Computed values

Mg3Pd4Au3Sn2 in P-3m1, trigonal | r2SCAN | bulk modulus K 122 GPa